We ran r²SCAN with HSE06 band edges on Pr substituting for In in InMg₂PN₄ in Pmn2₁ (remark: 4f levels left out) and found that its (+/0) CTL above the VBM is 0.10 eV and its (+/0) CTL below the CBM is 3.12 eV.
When Al₅Sc₂Si in P4/mmm is calculated with r²SCAN+rVV10, the bulk modulus K is 94 GPa.
We ran r²SCAN+U on BiNiO₅As in P1̄ (at T = 600 K) and found that its cutoff frequency for 50% of the phonon heat transport in 100 nm grains is 50 cm-1 and its cutoff frequency for 90% of the phonon heat transport in 100 nm grains is 197 cm-1.
We ran PET-OMat-S (machine-learned potential) on InCuSeS in C2 (P1 ordered phase, 50% dissimilar pairs) and found that its bulk modulus K is 54 GPa.
We ran r²SCAN+rVV10 on hexagonal carbon(0001) on gallium selenide (0001) (P6₃/mmc) (remark: this method failed a lab check: work of separation) and found that its interfacial work of separation is 0.295 J/m^2.
When HfNiTl₂O₆ in R3 is calculated with r²SCAN+U, the electron effective mass m* is 0.31 m_e.
We ran r²SCAN+rVV10 on a-TiO₂-ZrO₂ (molar ratio 65:35) (remark: a learned potential made the glass) and found that its harmonic vibrational heat capacity per unit mass at 100 K is 0.211 J g⁻¹ K⁻¹, its harmonic vibrational heat capacity per unit mass at 150 K is 0.342 J g⁻¹ K⁻¹, its harmonic vibrational heat capacity per unit mass at 200 K is 0.446 J g⁻¹ K⁻¹, its harmonic vibrational heat capacity per unit mass at 250 K is 0.523 J g⁻¹ K⁻¹, its harmonic vibrational heat capacity per unit mass at room temperature is 0.580 J g⁻¹ K⁻¹ and its harmonic vibrational heat capacity per unit mass at 400 K is 0.654 J g⁻¹ K⁻¹.
We ran r²SCAN+rVV10 on Ag₂TlRbCl₆ in R3 and found that its avg. Bader charge (Rb) is 0.87 e, its avg. Bader charge (Tl) is 1.37 e, its avg. Bader charge (Ag) is 0.63 e and its avg. Bader charge (Cl) is -0.58 e.